Simulation summary

amorphous La49Si23Zr16Sc12 oxide was studied in r²SCAN+rVV10 (remark: a learned potential made the glass; this method failed its lab check; its conductivities tend to be low), where its thermal conductivity at 600 K from Allen-Feldman theory equals 0.821 W/m-K.

CuAg3Hg2Si2S8 in P1 (at 1 GPa) was studied in DFT-r2SCAN, where its calculated energy gap equals 0.80 eV.

A configurationally random alloy of (Sc$_{0.35}$In$_{0.65}$)$_2$Si$_2$O$_7$ in C2/m was studied in DFT-HSE06, where its calculated energy gap equals 5.26 eV.

ZrBa$_6$S$_8$ in Fm-3m was studied in DFT-HSE06, where its calculated minimum vertical gap between the valence and conduction bands equals 3.17 eV, its calculated fundamental gap including spin–orbit effects equals 3.13 eV, its volumetric mass density equals 3.94 g/cm^3 and its energy above the lowest-energy combination of other phases equals 18 meV per atom.

Within r²SCAN+rVV10, an ordered In$_{0.75}$Ga$_{0.25}$Sb(1 1 0) slab in P-43m (InGaSb$_2$-terminated, with Sb beneath, from the bulk band edges) is found to have a surface electron affinity of 4.62 eV.

GaCoMnTi in F-43m was studied in DFT (LDA), where its net spin moment equals 0.23 μB per atom.

Within DFT-r2SCAN, Hf3PtCu2Zn3 in P-62m is found to have a mean Bader basin volume V$_{Bader}$ of Hf of 14.5 Å³, a mean Bader basin volume V$_{Bader}$ of Pt of 22.1 Å³, a mean Bader basin volume V$_{Bader}$ of Cu of 18.0 Å³ and a mean Bader basin volume V$_{Bader}$ of Zn of 14.7 Å³.

Au5Ag4Bi in P3m1 was studied in DFT-PBEsol, where its near-Fermi-level density of states (DOS, window half-width ≈ 0.2 eV) equals 0.301 states/eV per atom.

Within DFT-r2SCAN, SnBeCu$_2$Se$_4$ in I-4 (at 300 K) is found to have an ω at 50% κ$_{ph}$ accumulation (100 nm grains) of 48 1/cm and an ω at 90% κ$_{ph}$ accumulation (100 nm grains) of 81 1/cm.

Within r²SCAN+U shifted to the HSE06 gap, FeK$_2$F$_6$ in C2/m is found to have a calculated optical absorption onset relative to E$_g$ of 0.07 eV, an energy at which direct absorption first reaches 10 per micrometre of 2.33 eV, an α$_{dir}$(589 nm) of 0.00 per μm and a theoretical maximum power conversion efficiency of a 0.5 μm thick solar cell from direct absorption of 10.6 %.

Within DFT-r2SCAN, Al$_6$Ga$_2$Cu in Immm is found to have a resistivity–mean free path product along the worst axis of 14.0 ×10⁻¹⁶ Ω m².

Within DFT-PBEsol, GaMn in Cmcm (+2.4% shear strain between [100] and [010]) (remark: without LO-TO splitting) is found to have a highest optical phonon frequency at Γ of 295 1/cm.

ScYNaKS$_4$ in P2/m was studied in DFT-PBEsol, where its total (electronic + ionic) dielectric constant equals 17.3.

Ba3Ga(BO3)3 in R-3 was studied in DFT-r2SCAN, where its square root of the c-axis mean-square displacement (MSD) of O at 298 K equals 0.083 angstrom and its √⟨u_⊥c²⟩ of O at 298 K equals 0.091 angstrom.

Ni$_{13}$Mn$_3$Er$_4$B$_4$ in Amm2 was studied in DFT-r2SCAN, where its shear modulus μ equals 78 GPa and its Young modulus equals 200 GPa.

FrMn2F6 in Fd-3m was studied in r²SCAN+U, where its electronic density of states N(E$_F$) with SO coupling equals 0.18 per eV per atom.

Within DFT-r2SCAN, Ga$_3$In$_2$P$_4$As in Cm (+2% uniaxial strain along [100]) is found to have an elastic strain energy of 3.638 meV per atom and an applied uniaxial stress (σ > 0 for tension) of 2.610 GPa.

Within DFT-r2SCAN, AlInScN$_3$ in P3m1 (-1.2% uniaxial strain along [0001]) is found to have a mean atomic volume of 13.4 Å3/atom.

Within r²SCAN+rVV10, Hg3Te2Se in Imm2 is found to have a heat of formation of -0.18 eV per atom.

Within r²SCAN+rVV10 with HSE06 band edges, I-42d MgGeP2(001) on R3m BaTiO3(11-20) is found to have a VBM of the film relative to the substrate of 2.72 eV and a CBM of the film relative to the substrate of 1.14 eV.

Within r²SCAN+rVV10, ottemannite tin sesquisulfide is found to have a Sn RMS displacement per axis at 298 K of 0.119 angstrom and a S RMS displacement per axis at 298 K of 0.109 angstrom.

Ga$_3$NaTe$_5$ in R32 was studied in r²SCAN+rVV10, where its average Bader charge of Na equals 0.85 e, its average Bader charge of Ga equals 0.68 e and its average Bader charge of Te equals -0.58 e.

Within r²SCAN+U+rVV10, RhCo$_2$RbCl$_8$ in R-3 is found to have a number of electrons in occupied 4p states per Rb atom of 6.0, a VBM-referenced center of mass of the occupied Rb 4p partial DOS of -9.13 eV, a number of electrons in occupied 3d states per Co atom of 7.2, a VBM-referenced center of mass of the occupied Co 3d partial DOS of -3.25 eV, a number of electrons in occupied 4d states per Rh atom of 7.6 and a VBM-referenced center of mass of the occupied Rh 4d partial DOS of -2.16 eV.

Within DFT-r2SCAN, SnGa$_5$Ca$_5$ in P-6m2 is found to have an orbital-resolved DOS at E$_F$ for Ca 3d (eV⁻¹ per Ca atom) of 0.28, an orbital-resolved DOS at E$_F$ for Ga 4s (eV⁻¹ per Ga atom) of 0.028, an orbital-resolved DOS at E$_F$ for Ga 4p (eV⁻¹ per Ga atom) of 0.32, an orbital-resolved DOS at E$_F$ for Sn 5s (eV⁻¹ per Sn atom) of 0.014 and an orbital-resolved DOS at E$_F$ for Sn 5p (eV⁻¹ per Sn atom) of 0.41.